Within PBEsol+DMFT, RhCd2 (P4/mmm, no. 123) is found to have a Sommerfeld coefficient of 2.319 mJ/(mol K²).